First-principles data

When Mn2OsC6As6 (P-31m) is calculated with revTPSS (remark: doubtful: it includes the strain energy of another functional's geometry), the E_form is 1.23 eV atom⁻¹.

We ran GGA-PBEsol on RbFeGaF6 (rubidium iron gallium fluoride) (P312) and found that its E_form is -2.45 eV atom⁻¹.

We ran GGA-PBEsol on Ti2TaVC4 (P2/m) and found that its E_form is -0.79 eV atom⁻¹.

We ran rSCAN on MgSc6Sn (P-6m2) (remark: doubtful: it includes the strain energy of another functional's geometry) and found that its E_form is -0.24 eV atom⁻¹.

When intermetallic SrAg5Zn7 (Imm2) is calculated with r2SCAN meta-GGA, the E_form is -0.07 eV atom⁻¹.

We ran r2SCAN+rVV10 on ordered Na0.75Li0.25Br (Cmmm) and found that its E_form is -1.77 eV atom⁻¹.

We ran PET-OMat-S (machine-learned potential) on La2TaNb3Ir4 (C222) and found that its E_form is -0.56 eV atom⁻¹.

We ran r2SCAN meta-GGA on Cu2ZnO4 (copper zinc oxide) (P3m1) and found that its E_form is -0.87 eV atom⁻¹.